According to hybrid DFT (HSE06), Ba$_2$SSe (P4/mmm, tetragonal) (lattice fixed to that of Sr$_2$SSe) has a theoretical electronic band gap of 2.6 eV.
According to r2SCAN+rVV10, TiN(100) on LuPO$_4$(110) (remark: this method failed a lab check: work of separation) has a work of separation W$_{sep}$ of 0.797 J/m².
At the r2SCAN+rVV10 with HSE06 band edges level, NaCl(100) deposited on ScF$_3$(100) shows a band offset VBM(film) − VBM(substrate) of 2.44 eV and a band offset CBM(film) − CBM(substrate) of 0.330 eV.
According to r2SCAN+rVV10, H$_2$SO$_4$ (C2/c, monoclinic) has a conduction-band effective mass of 0.55 mₑ.
At the hybrid DFT (HSE06) level, CrP$_3$O$_9$ (P2$_1$/c, monoclinic) shows a high-frequency dielectric constant of 2.38, a refractive index of 1.54, a linear birefringence of 0.026, a below-bandgap Fresnel reflectance of 0.046 and a clamped-ion polarisability of 14.4 Å³ per formula unit.
At the DFT (r2SCAN) level, Mn on the Si site in a-N$_{0.5714}$Si$_{0.4286}$ (mean value for the sites sampled) (remark: the same calculation in HSE06 failed its lab check in oxides; a learned potential made the glass) shows a (0/+1) charge transition level above the VBM of -0.01 eV, a (−1/0) charge transition level above the VBM of 0.89 eV and a (−2/−1) charge transition level above the VBM of 2.09 eV.
According to DFT (r2SCAN), ErPdIn (P-62m, hexagonal) has a reflectivity at 450 nm of 50 %, a reflectivity at 550 nm of 46 %, a reflectivity at 633 nm of 50 % and a reflectivity at 650 nm of 52 %.
According to DFT (r2SCAN), PdIn (Pm-3m) has a bulk resistivity at room temperature of 10 μΩ cm.